Al7BN8 (Cm, No. 8); r2SCAN meta-GGA (remark: signs depend on the cell's orientation); r11^ion -1.64 pm/V; r62^ion 1.03 pm/V; r21^ion 0.93 pm/V; r42^ion -0.91 pm/V; r53^ion 0.84 pm/V; r31^ion 0.73 pm/V
Y7ScO12 (C2/c); r2SCAN meta-GGA; mean atomic volume 14.5 A^3/atom
intermetallic CaAu5 (F-43m, No. 216), in the SrAu5 lattice; HSE12s; computed energy band gap 0.00 eV; vs experiment: unstrained CaAu5 (AuBe5 type, F-43m): band gap 0 eV (a metal, no gap)
Sr2CaP2 (strontium calcium phosphide) (Ibam, No. 72), Cr_Ca, in the growth limit that most favours this defect; r2SCAN+rVV10 with HSE06 band edges; energy of defect formation with the Fermi level at the gap centre 0.68 eV
Zn3PtO5 (zinc platinum oxide) (Pmn21, No. 31); r2SCAN meta-GGA; formation energy -1.30 eV per atom
intermetallic Ba2RhPt3Sn4 (P-4m2, No. 115); r2SCAN meta-GGA; Vzz(Ba) -1.92 ×10²¹ V/m²; ηQ(Ba) 0.72; Ba quadrupolar coupling magnitude 11.0 MHz; highest-frequency Ba NQR line 5.94 MHz; Vzz(Rh) 4.49 ×10²¹ V/m²; ηQ(Rh) 0.00
KNa2ZrF8 (P2/m); HSE06 hybrid DFT; computed energy band gap 4.24 eV
intermetallic Th2MgRuTl (P21/m, No. 11); r2SCAN meta-GGA; Vzz(Mg) -1.65 ×10²¹ V/m²; ηQ(Mg) 0.08; Mg quadrupolar coupling magnitude 7.95 MHz; highest-frequency Mg NQR line 2.38 MHz; Vzz(Ru) -18.2 ×10²¹ V/m²; ηQ(Ru) 0.32